Calculated properties

1. BaPdO3 [Pm-3m, cubic]: DFT (LDA) unit cell volume 64.32 Å³, number of formula units Z 1, volume per atom 12.86 Å³
2. Cd2CoBiO6 [Cmc21]: PBE+U conventional cell volume (Z = 4) 542.4 Å³
3. pyrochlore Lu2V2O7 [Fd-3m]: SevenNet-0 (machine-learned potential) unit cell volume (88 atoms) 993.9 Å³
4. AgGaBr4 [C2, monoclinic]: DFT (PBEsol) unit cell volume 385.2 Å³, number of formula units Z 2